First-principles data

formula & space group & case & theory & BEEF-vdW hydrogen adsorption energy E_ads [eV] \\
\hline
Nb10O23(001) surface & C2/m, monoclinic & slab: large & BEEF-vdW, on RPBE's structures & 0.79 \\